| Formula | Symmetry | Theory | Result |
|---|---|---|---|
| Sr2Rh12Si7 | P-6 | r²SCAN | unit-cell volume 316.5 Å³; number of atoms in the cell 21 |
| In2SnO5 | Cmcm | r²SCAN | unit-cell volume 452.5 Å³; number of atoms in the cell 32 |
| NbRuCoPt | Pmmm | PET-OMat-S (machine-learned potential) | unit-cell volume 57.30 Å³; number of atoms in the cell 4 |
| Sn6PbGeSi4 | C222 | PET-OMat-S (machine-learned potential) | unit-cell volume 722.8 Å³; number of formula units Z 2; volume per atom 30.11 Å³ |
| Ti4W2AlSn | R-3m | optB86b-vdW | unit-cell volume (hexagonal axes, 24 atoms) 392.0 Å³; volume per atom 16.33 Å³ |
| MgZr3 | Pmmn | r²SCAN | unit-cell volume 181.8 Å³; number of atoms in the cell 8 |
| anatase TiO2 | - | PET-OMat-S+D3(BJ) (machine-learned potential) | unit-cell volume (12 atoms) 137.9 Å³; volume per atom 11.49 Å³ |
| NaAlP2S6 | P-31c | r2SCAN+rVV10 | unit-cell volume (20 atoms) 416.0 Å³; volume per atom 20.80 Å³ |